compound & symmetry & theory & work of adhesion to Ag(001) by r2SCAN+rVV10 [J/m²] \\
\hline
CuZn$_{2}$GaS$_{4}$ & I-42m, no. 121 & r2SCAN+rVV10 & 1.03 \\